First-principles data

crystal	space group	method	result
Al2Sn	I4/mmm	r²SCAN	conventional cell volume (Z = 2) 119.8 Å³; volume per atom 19.96 Å³
beryllium	P63/mmc	PET-OMAD-S (machine-learned potential)	conventional cell volume (2 atoms) 15.64 Å³